First-principles data

Q: What does DFT-PBEsol give for As2Ga7P2Sb3 [R3m]?
A: The cell volume V (hexagonal axes, 42 atoms) is 1023 Å³.

Task: estimate the DFT-PBEsol result for BaMnSn2 [I4/mmm].
Answer: unit cell volume (Z = 4) 468.9 Å³

Q: What does DFT-HSE06 give for Cl6CsV [R-3m]?
A: The unit cell volume (hexagonal axes, Z = 3) is 771.9 Å³ and the volume per atom is 32.16 Å³.

Task: estimate the DFT-PBEsol result for Ca4Co3NiO4 [Fmmm].
Answer: cell volume V (Z = 4) 675.2 Å³

Task: estimate the DFT-r2SCAN result for AsBiCs4P2Sr4 [I4mm].
Answer: cell volume (24 atoms) 1022 Å³

Task: estimate the DFT-r2SCAN result for BGa3Sb4 [R3m].
Answer: unit cell volume (hexagonal axes, Z = 3) 626.9 Å³

Q: What does DFT-HSE06 give for Ag2ZnGeS4 [I-42m]?
A: The volume of the conventional unit cell is 348.2 Å³, the number of atoms in the cell is 16 and the volume per atom is 21.77 Å³.

Task: estimate the DFT-PBEsol result for F6PbSnTl2 [P4/mmm].
Answer: volume of the conventional unit cell 206.1 Å³, number of formula units Z 1 and volume per atom 20.61 Å³

Task: estimate the PET-OMAD-S (machine-learned potential) result for Al4Hg3Sr2Zn [Amm2].
Answer: cell volume 442.7 Å³ and number of formula units Z 2

Q: What does PET-OMAD-S (machine-learned potential) give for N2VW [P-62m]?
A: The unit cell volume (Z = 3) is 111.2 Å³.

Task: estimate the DFT-r2SCAN result for N6Np2PuSr3 [C2/m].
Answer: volume of the unit cell 396.5 Å³, number of atoms in the cell 24 and volume per atom 16.52 Å³

Q: What does DFT-HSE06 give for BeO4S [I-4]?
A: The unit-cell volume is 144.2 Å³, the number of formula units Z is 2 and the volume per atom is 12.02 Å³.

Q: What does MACE-MPA-0 (machine-learned potential) give for Ge2Mg4N8SiSn [C2]?
A: The cell volume V is 397.0 Å³ and the number of formula units Z is 2.

Task: estimate the DFT-r2SCAN result for Mg8CoAg2 [Immm].
Answer: unit-cell volume 428.1 Å³ and number of atoms in the cell 22

Q: What does DFT-PBE give for AuRb [Fm-3m]?
A: The unit-cell volume is 362.2 Å³ and the number of atoms in the cell is 8.

Q: What does DFT-r2SCAN give for pyrite-type PtP2 [Pa-3]?
A: The conventional cell volume is 187.7 Å³ and the number of atoms in the cell is 12.

Q: What does PET-OMat-S (machine-learned potential) give for Hg4SSe2Te [R3m]?
A: The cell volume (hexagonal axes) is 751.8 Å³, the number of formula units Z is 3 and the volume per atom is 31.33 Å³.

Q: What does DFT-PBEsol give for Cs2LiInBr6 [I4/mmm]?
A: The conventional cell volume (Z = 2) is 644.7 Å³ and the volume per atom is 32.24 Å³.

Task: estimate the DFT-r2SCAN result for Hf4SnC2S [P-6m2].
Answer: cell volume (Z = 1) 128.7 Å³

Q: What does r2SCAN+U give for CrF4Ra [I4/mcm]?
A: The volume of the unit cell (24 atoms) is 434.2 Å³ and the volume per atom is 18.09 Å³.

Task: estimate the r2SCAN+D3(BJ) result for GeRh2Zn [P4/mmm].
Answer: conventional cell volume (Z = 1) 53.45 Å³

Q: What does r2SCAN+rVV10 give for Cr12Si3Sn [Fm-3]?
A: The unit cell volume is 750.8 Å³, the number of formula units Z is 4 and the volume per atom is 11.73 Å³.

Q: What does r2SCAN+rVV10 give for Fe4ScTi [F-43m] (remark: doubtful)?
A: The cell volume V (Z = 4) is 331.7 Å³.

Q: What does PET-OMat-S (machine-learned potential) give for AgCrSeTe [Cm]?
A: The volume of the unit cell (Z = 2) is 190.5 Å³.

Q: What does DFT-r2SCAN give for ZrTe [P63mc]?
A: The volume of the unit cell is 115.1 Å³ and the number of atoms in the cell is 4.

Q: What does DFT-HSE06 give for In2O [Fd-3m]?
A: The volume of the conventional unit cell is 1441 Å³ and the number of atoms in the cell is 24.

Q: What does DFT-r2SCAN give for AsCoPdSb [Pmm2]?
A: The cell volume V (8 atoms) is 136.0 Å³ and the volume per atom is 17.00 Å³.

Task: estimate the r2SCAN+rVV10 result for PdPt3Ag [C2/c].
Answer: unit-cell volume 305.7 Å³ and number of atoms in the cell 20

Q: What does r2SCAN+rVV10 give for H4K2Na2Pd [I4/mmm]?
A: The volume of the unit cell (Z = 2) is 313.4 Å³.

Q: What does DFT-r2SCAN give for Ba3CuZnSb3 [P-6]?
A: The unit cell volume (Z = 1) is 270.6 Å³.

Q: What does DFT-r2SCAN give for Sc4TiAsTe2 [P2/m] (remark: not the ground state)?
A: The unit cell volume is 192.4 Å³ and the number of atoms in the cell is 8.

Task: estimate the DFT-r2SCAN result for Au2In2MgSr [P-3m1].
Answer: unit cell volume 145.8 Å³ and number of atoms in the cell 6